Simulation summary

compound, space group, system, functional, remark, result
LaScGa2, "P4/mmm, No. 123", -, PET-OMat-S (machine-learned potential), -, frequency of the lowest Γ-point optical mode (negative values denote imaginary frequencies) 83.85 1/cm
VAl3C3, "R3m, No. 160", -, DFT (PBEsol), the magnetic order is undecided, net magnetic moment μ 0.00 μB/atom
AgAl5Te8, "P-42m, No. 111", negative charge carriers (e⁻), r2SCAN+SOC, -, maximum S²σ/τ at 300 K 14 ×10¹⁰ W/(m K² s); maximum S²σ/τ at 600 K 42 ×10¹⁰ W/(m K² s); maximum S²σ/τ at 900 K 74 ×10¹⁰ W/(m K² s)
Rb3Ce2US6, "C2/m, No. 12", -, r2SCAN+rVV10, -, formation energy relative to the convex hull 0.0 meV per atom; cohesion energy 4.97 eV per atom; calculated density 4.56 g/cm3; ΔHf (incl. SOC) -1.994 eV per atom
CuAl2-type Ta2Ni, I4/mcm, "+2% biaxial strain in the (100) plane, other dimensions held", DFT (PBEsol), -, frequency of the lowest Γ-point optical mode (negative values denote imaginary frequencies) 71.95 1/cm
SrTiC, "P4/nmm, No. 129", -, DFT (r2SCAN), the magnetic order is undecided, maximum on-site magnetic moment 0.07 μ_B; Js 0.03 T; absolute spin polarisation at the Fermi level 2 %
SrAl2Te4, Fddd, (311) surface, r2SCAN+rVV10, -, surface energy 0.48 J m-2
Y2Rh3PdIn2, "P3m1, No. 156", -, DFT (r2SCAN), "metallic, and in good metals electrons carry most of the heat", B/G 3.05; speed of longitudinal sound waves 4.45 km s⁻¹; speed of sound (transverse waves) 2.13 km s⁻¹; average sound velocity 2.39 km s⁻¹; ΘD 264 K; minimal lattice thermal conductivity (k_min) 0.67 W/m-K
LiPrSn, "P63mc, No. 186", -, DFT (r2SCAN), -, average net Bader charge per Li atom 0.84 e; average net Bader charge per Pr atom 1.38 e; average net Bader charge per Sn atom -2.22 e
HgGa2Cl8, C2/m, -, r2SCAN+rVV10, -, VB1–VB2 splitting 0.00 eV
film of MnO(100) [Fm-3m] on GaN(100) [F-43m], -, -, r2SCAN+rVV10, -, work of separation per unit area 2.17 J m-2; shortest film–substrate distance 2.02 Å; interface dipole barrier -0.686 eV
Li2SnO3, "Cmmm, No. 65", -, DFT (PBEsol), -, average ε∞ 3.720; polarization-averaged long-wavelength refractive index 1.929
YFe2Si2, "I4/mmm, No. 139", -, DFT (r2SCAN), -, unscreened intraband plasma energy 3.94 eV; unscreened plasma energy (minimum over polarisation directions) 3.49 eV; lowest plasmon energy 16.87 eV; absorptance averaged over the solar spectrum in the opaque limit 48 %; VLT (10 nm film) 32 %; width of the hyperbolic region 0.00 eV
Sc3PtCu2, "P-3m1, No. 164", "gap: HSE06, wavelength: 248, period: 100, width: 30, height: 150", "Meep, on PBEsol", -, WGP extinction ratio at 248 nm 34.8 dB; optical transmission through the wire-grid polarizer (WGP) at 248 nm 44 %
AuSn5P4, I4/mmm, "(100) surface, 3.9 Å film", hybrid DFT (HSE06), doubtful: it includes the strain energy of another functional's geometry, surface energy 0.37 J m-2
Ba4In2Te2Se5, "P4/mbm, No. 127", N replacing Te (N_Te), r2SCAN+rVV10 with HSE06 band edges, -, number of unpaired electrons (q = +1) 0.00; number of unpaired electrons (q = 0) 1; number of unpaired electrons (q = -1) 0.00